Task: estimate the r²SCAN+U result for Bi2MgNiO6 (P2_1/c, monoclinic).
Answer: hull distance 78 meV/atom, density of states at the Fermi level 0.08 per eV per atom, Sommerfeld constant without mass enhancement 1.8 mJ/(mol K²), density 8.41 g/cm³ and energy of formation including the spin-orbit interaction -1.411 eV atom⁻¹

Q: What does DFT-r2SCAN give for V3WIr6 (P2_1/m, monoclinic)?
A: The hull distance is 43 meV/atom, the cohesion energy is 6.95 eV atom⁻¹, the density of states at the Fermi level is 0.62 per eV per atom, the Sommerfeld constant without mass enhancement is 14.5 mJ/(mol K²), the density is 17.65 g/cm³ and the energy of formation including the spin-orbit interaction is -0.481 eV atom⁻¹.

Task: estimate the DFT-r2SCAN result for K2CrPuS4 (P2/m).
Answer: hull distance 78 meV/atom, cohesion energy 4.08 eV atom⁻¹, density of states at the Fermi level 0.04 per eV per atom, Sommerfeld constant without mass enhancement 0.64 mJ/(mol K²), density 4.35 g/cm³ and energy of formation including the spin-orbit interaction -1.545 eV atom⁻¹

Q: What does r²SCAN+rVV10 give for K3Pu3SbS8 (R-3m, rhombohedral)?
A: The hull distance is 16 meV/atom, the cohesion energy is 4.39 eV atom⁻¹, the density of states at the Fermi level is 0.63 per eV per atom, the Sommerfeld constant without mass enhancement is 22.1 mJ/(mol K²), the density is 4.89 g/cm³ and the energy of formation including the spin-orbit interaction is -1.630 eV atom⁻¹.

Q: What does DFT-r2SCAN give for Zr6Zn23B (Fm-3m, cubic)?
A: The hull distance is 0.0 meV/atom, the cohesion energy is 2.82 eV atom⁻¹, the density of states at the Fermi level is 0.33 per eV per atom, the Sommerfeld constant without mass enhancement is 23.1 mJ/(mol K²) and the density is 7.57 g/cm³.

Task: estimate the DFT-r2SCAN result for Cu5GaAl2 (I4/mmm, tetragonal).
Answer: hull distance 41 meV/atom, cohesion energy 3.85 eV atom⁻¹, density of states at the Fermi level 0.21 per eV per atom, Sommerfeld constant without mass enhancement 3.92 mJ/(mol K²) and density 7.33 g/cm³

Q: What does DFT-r2SCAN give for La2Pd3Zn (Fmmm, orthorhombic)?
A: The hull distance is 40 meV/atom, the cohesion energy is 4.37 eV atom⁻¹, the density of states at the Fermi level is 0.66 per eV per atom, the Sommerfeld constant without mass enhancement is 9.36 mJ/(mol K²) and the density is 8.14 g/cm³.

Q: What does DFT-r2SCAN give for CaRhAl11 (C2/m, monoclinic)?
A: The hull distance is 54 meV/atom, the cohesion energy is 3.89 eV atom⁻¹, the density of states at the Fermi level is 0.36 per eV per atom, the Sommerfeld constant without mass enhancement is 10.9 mJ/(mol K²) and the density is 3.32 g/cm³.

Q: What does DFT-r2SCAN give for FeIr5 (Amm2)?
A: The hull distance is 71 meV/atom, the cohesion energy is 6.73 eV atom⁻¹, the density of states at the Fermi level is 0.92 per eV per atom, the Sommerfeld constant without mass enhancement is 13.08 mJ/(mol K²), the density is 20.18 g/cm³ and the energy of formation including the spin-orbit interaction is -0.018 eV atom⁻¹.

Q: What does r²SCAN+rVV10 give for Rb3U3GeSe8 (R-3m, rhombohedral)?
A: The hull distance is 33 meV/atom, the cohesion energy is 4.48 eV atom⁻¹, the density of states at the Fermi level is 0.27 per eV per atom, the Sommerfeld constant without mass enhancement is 9.4 mJ/(mol K²), the density is 5.73 g/cm³ and the energy of formation including the spin-orbit interaction is -1.397 eV atom⁻¹.

Task: estimate the DFT-r2SCAN result for Y2Ni2Ga (C2/c, monoclinic).
Answer: hull distance 0.0 meV/atom, cohesion energy 4.63 eV atom⁻¹, density of states at the Fermi level 0.72 per eV per atom, Sommerfeld constant without mass enhancement 8.55 mJ/(mol K²) and density 6.60 g/cm³

Task: estimate the DFT-r2SCAN result for NdNi4Cd (F-43m, cubic).
Answer: hull distance 0.0 meV/atom, density of states at the Fermi level 0.46 per eV per atom, Sommerfeld constant without mass enhancement 6.48 mJ/(mol K²), density 9.26 g/cm³ and total magnetic moment μ_tot excluding 4f electrons 0.73 μB per formula unit

Q: What does DFT-r2SCAN give for La2Ag3Zn2 (Cmcm, orthorhombic)?
A: The hull distance is 52 meV/atom, the cohesion energy is 3.05 eV atom⁻¹, the density of states at the Fermi level is 0.71 per eV per atom, the Sommerfeld constant without mass enhancement is 11.69 mJ/(mol K²) and the density is 7.53 g/cm³.

Q: What does DFT-r2SCAN give for CeTbEr2N4 (P2/m, monoclinic)?
A: The hull distance is 21 meV/atom, the density of states at the Fermi level is 0.39 per eV per atom, the Sommerfeld constant without mass enhancement is 7.36 mJ/(mol K²), the density is 9.69 g/cm³ and the μ_tot (excl. Tb 4f and Er 4f moments) is 0.00 μB per formula unit.

Task: estimate the DFT-r2SCAN result for Y2Sc2C3 (C2/m, monoclinic).
Answer: hull distance 64 meV/atom, cohesion energy 6.07 eV atom⁻¹, density of states at the Fermi level 0.11 per eV per atom, Sommerfeld constant without mass enhancement 1.82 mJ/(mol K²) and density 4.08 g/cm³

Q: What does DFT-r2SCAN give for MnFeSn4 (I422, tetragonal)?
A: The hull distance is 88 meV/atom, the cohesion energy is 3.42 eV atom⁻¹, the density of states at the Fermi level is 0.46 per eV per atom, the Sommerfeld constant without mass enhancement is 6.54 mJ/(mol K²), the density is 8.10 g/cm³ and the energy of formation including the spin-orbit interaction is 0.074 eV atom⁻¹.